Calculated properties

- PdCu2Al (P4/mmm): GGA-PBEsol lowest optical phonon at the zone centre (negative if imaginary) 141.4 cm⁻¹, mean linear thermal expansion coefficient at 300 K 13.04 10⁻⁶/K, mean Grüneisen parameter at 300 K 2.122, heat capacity at constant pressure at 300 K 96.52 J/(mol K), entropy at 298.15 K 126.68 J/(mol K)
- Mg$_2$AsN$_3$ (Cmc2$_1$): r²SCAN mean linear thermal expansion coefficient at 300 K 4.394 10⁻⁶/K, mean Grüneisen parameter at 300 K 0.792, heat capacity at constant pressure at 300 K 102.96 J/(mol K), entropy at 298.15 K 83.76 J/(mol K)
- MgCu$_2$In (P6$_3$/mmc): r²SCAN energy above hull 21 meV/atom, cohesive energy 3.08 eV/atom, states at Fermi level 0.27 per eV per atom, unenhanced Sommerfeld coefficient 2.52 mJ/(mol K²), density 6.71 g/cm³
- Ca$_3$PdAu$_2$Sn$_3$ (P-62m): r²SCAN energy above hull 21 meV/atom, cohesive energy 3.79 eV/atom, states at Fermi level 0.60 per eV per atom, unenhanced Sommerfeld coefficient 12.69 mJ/(mol K²), density 7.78 g/cm³, formation energy with spin-orbit coupling -0.804 eV/atom
- Ti$_5$RuZn$_4$ (P4/mmm): r²SCAN energy above hull 35 meV/atom, cohesive energy 3.90 eV/atom, states at Fermi level 0.32 per eV per atom, unenhanced Sommerfeld coefficient 7.5 mJ/(mol K²), density 6.64 g/cm³
- PdSn$_2$ (Fm-3m): LDA lowest optical phonon at the zone centre (negative if imaginary) 135.2 cm⁻¹, mean linear thermal expansion coefficient at 300 K 12.84 10⁻⁶/K, mean Grüneisen parameter at 300 K 2.090, heat capacity at constant pressure at 300 K 75.33 J/(mol K), entropy at 298.15 K 125.85 J/(mol K)
- Mg6Ga10Al (P-31m): r²SCAN energy above hull 146 meV/atom, cohesive energy 2.49 eV/atom, states at Fermi level 0.37 per eV per atom, unenhanced Sommerfeld coefficient 14.8 mJ/(mol K²), density 4.52 g/cm³
- LiLa2IrO6 (P21/c): r²SCAN isochoric heat capacity (50 K) 38 J/(mol K), isochoric heat capacity (100 K) 89 J/(mol K), isochoric heat capacity (200 K) 164 J/(mol K), isochoric heat capacity (298 K) 200 J/(mol K), isochoric heat capacity (600 K) 235 J/(mol K), isochoric heat capacity (1000 K) 244 J/(mol K)
- olivine-type lithium lutetium silicate (LiLuSiO4): r²SCAN isochoric heat capacity (50 K) 18.9 J/(mol K), isochoric heat capacity (100 K) 51.1 J/(mol K), isochoric heat capacity (200 K) 97.3 J/(mol K), isochoric heat capacity (298 K) 123.9 J/(mol K), isochoric heat capacity (600 K) 156.8 J/(mol K), isochoric heat capacity (1000 K) 167.3 J/(mol K)
- Ca$_2$Au$_7$Al$_3$ (P2/m): r²SCAN energy above hull 62 meV/atom, cohesive energy 3.83 eV/atom, states at Fermi level 0.37 per eV per atom, unenhanced Sommerfeld coefficient 10.6 mJ/(mol K²), density 10.88 g/cm³, formation energy with spin-orbit coupling -0.609 eV/atom
- ZrTi$_2$CuO (I4/mcm), in the unit cell of ZrTi$_2$PdO: PBEsol+DMFT electronic heat capacity coefficient γ 15.095 mJ/(mol K²)
- CoNi$_7$Si$_8$ (P-1): r²SCAN energy above hull 2 meV/atom, cohesive energy 5.14 eV/atom, states at Fermi level 0.24 per eV per atom, unenhanced Sommerfeld coefficient 9.0 mJ/(mol K²), density 6.08 g/cm³
- RhNiP (P4/nmm): PBEsol+DMFT electronic heat capacity coefficient γ 0.954 mJ/(mol K²)
- LaAu$_3$(CN)$_6$·3H$_2$O (P6$_3$/mcm): r2SCAN+rVV10 vibrational entropy (50 K) 85 J/(mol K), vibrational entropy (100 K) 198 J/(mol K), vibrational entropy (200 K) 395 J/(mol K), vibrational entropy (298 K) 550 J/(mol K), vibrational entropy (600 K) 870 J/(mol K), vibrational entropy (1000 K) 1132 J/(mol K)
- LaSnO (P4/nmm): r2SCAN, harmonic ratio of the lowest phonon gap's upper edge to its lower (1 if there is no gap) by r2SCAN 1.33, zero-point energy by r2SCAN 35.5 meV per atom, vibrational entropy at 298 K by r2SCAN 105.9 J/(mol K)
- Ba$_4$GaSb (Pnma): r²SCAN cohesive energy 2.99 eV/atom, states at Fermi level 0.10 per eV per atom, unenhanced Sommerfeld coefficient 1.44 mJ/(mol K²), density 4.83 g/cm³, formation energy with spin-orbit coupling -0.730 eV/atom